DFT results

Formula, Symmetry, Functional, Result
ScNbZn6, "P4/mmm, no. 123", DFT (r2SCAN), E above hull 58 meV per atom; atomisation energy per atom 2.63 eV per atom; electronic density of states at the Fermi level N(E_F) 0.49 per eV per atom; unenhanced Sommerfeld coefficient γ 9.20 mJ/(mol K²); ρ_calc 7.07 g/cm³
Ti4CoBi2, "I4/mcm, no. 140", DFT (r2SCAN), E above hull 0.0 meV per atom; atomisation energy per atom 4.33 eV per atom; electronic density of states at the Fermi level N(E_F) 0.53 per eV per atom; unenhanced Sommerfeld coefficient γ 8.68 mJ/(mol K²); ρ_calc 8.18 g/cm³; E_form (SOC) -0.306 eV per atom
In2Al3Sb5, "I-4m2, no. 119", DFT (PBEsol), wavenumber of the lowest-lying optical phonon at the Brillouin zone centre (negative if imaginary) 39.16 cm^-1; direction-averaged CLTE at 300 K 3.487 10⁻⁶/K; mode-averaged Grüneisen parameter at T = 300 K 0.415; molar heat capacity at constant pressure and 300 K 234.0 J/(mol K); S(298.15 K) 385.0 J/(mol K)
YMg2Pd5, I4/mmm, DFT (r2SCAN), E above hull 24 meV per atom; atomisation energy per atom 4.28 eV per atom; electronic density of states at the Fermi level N(E_F) 0.28 per eV per atom; unenhanced Sommerfeld coefficient γ 5.36 mJ/(mol K²); ρ_calc 8.45 g/cm³